* PtC6N4H12Cl2 [P-1]: r2SCAN+rVV10 elastic constant C11 19.5 GPa, elastic constant C12 12.2 GPa, elastic constant C13 10.5 GPa, elastic constant C22 20.6 GPa, elastic constant C23 12.2 GPa, elastic constant C33 22.1 GPa
* TiPd9In2 [P4/mmm]: DFT-r2SCAN elastic constant C11 211 GPa, elastic constant C12 154 GPa, elastic constant C13 148 GPa, elastic constant C33 206 GPa, elastic constant C44 83.2 GPa, elastic constant C66 86.0 GPa
* SnIn4CaS8 [R3m]: r2SCAN+rVV10 elastic constant C11 85.9 GPa, elastic constant C12 54.1 GPa, elastic constant C13 53.3 GPa, elastic constant C33 78.5 GPa, elastic constant C44 8.0 GPa, elastic constant C14 7.0 GPa
* Mg3Si2O5(OH)4 [P63cm]: r2SCAN+rVV10 elastic constant C11 238 GPa, elastic constant C12 85.2 GPa, elastic constant C13 18.1 GPa, elastic constant C33 92.7 GPa, elastic constant C44 10.7 GPa